Simulation summary

## Hf2Fe3Co (R-3m, no. 166)
DFT-r2SCAN results
magnetization M: 1.2 μB/atom

## LiCdZnF6 (P42nm)
DFT-r2SCAN results
magnetization M: 0.1 μB/atom

## tantalum disulfide (P63mc, no. 186)
vdW-DF3-opt2 results
magnetization M: 0.0 μB/atom

## Ti2FeNiRh2Al2 (P-4m2, no. 115)
DFT-r2SCAN results
magnetization M: 0.0 μB/atom

## Co2CuGe2 (P3m1, no. 156)
DFT-r2SCAN results
remark: the magnetic order is undecided
magnetization M: 0.0 μB/atom

## palladium
PBE+D3 results
magnetization M: 0.0 μB/atom

## CuMgPuSe3 (P21/m, no. 11)
DFT-r2SCAN results
magnetization M: 0.8 μB/atom

## Pb2Mn2CrO9 (P-1, no. 2)
r²SCAN+U results
remark: the magnetic order is undecided
magnetization M: 0.4 μB/atom